PuRb₂Br₂Cl₄ (C2/m) by r²SCAN+U → distance to the convex hull 4 meV per atom, density ρ 3.90 g/cc
KLiCdS2 (C2/m) by r²SCAN+rVV10 → distance to the convex hull 34 meV per atom, atomisation energy per atom 3.21 eV/atom, density ρ 3.03 g/cc